[r²SCAN+rVV10] CsInTe2 (I4/mcm), temperature: 300: lattice contribution to the thermal conductivity at 300 K, maximized over direction (Boltzmann equation, r2SCAN functional) = 2.08 W/m·K, isotope-pure κph at T = 300 K, averaged over directions (BTE, r2SCAN) = 1.30 W/m·K, Γ_4ph/Γ_total of heat-carrying phonons at 300 K (r2SCAN, BTE) = 11.7 %, thermal-conductivity-weighted median phonon mean free path at 300 K from r2SCAN BTE calculations = 12.2 nm, a-axis lattice thermal conductivity at 300 K (r2SCAN, phonon BTE) = 0.90 W/m·K, component of the lattice thermal conductivity tensor along b at 300 K (DFT-r2SCAN, BTE) = 0.90 W/m·K
[r²SCAN] SrZrPd2Sb2 (No. 164): average Bader volume of Sr = 20.5 Å³, average Bader volume of Zr = 14.6 Å³, average Bader volume of Pd = 21.9 Å³, average Bader volume of Sb = 31.5 Å³
[GGA-PBEsol] ordered In0.8Al0.2N (No. 44): V/N = 14.3 Å3/atom
[r²SCAN] Ca3ScAl8 (No. 160): resistivity–mean free path product along the worst axis = 16.1 ×10⁻¹⁶ Ω m²
[r²SCAN] Na2TiF6 (P321), at 300 K: phononic part of the thermal conductivity = 1.1 W/m·K, isotopically pure lattice thermal conductivity = 1.1 W/m·K, lattice thermal conductivity of a polycrystal with 100 nm grains = 1.0 W/m·K, lattice contribution to the thermal diffusivity = 0.44 mm²/s, CV = 2.55 MJ/(m³ K), anharmonic phonon line width in % of frequency (heat-capacity-weighted average) = 7.8
[HSE] CaMg4Ag2 (No. 136), N_i× center, 28-atom cell, chemical potentials of the pure elements (remark: doubtful: it includes the strain energy of another functional's geometry): formation energy = -0.09 eV
[r²SCAN+rVV10] MgTe2O5 (No. 60): G-modulus = 42 GPa, modulus of elasticity in tension = 104 GPa
[r²SCAN] K2Ni12As7 (No. 174): resistivity–mean free path product along the worst axis = 41.6 ×10⁻¹⁶ Ω m²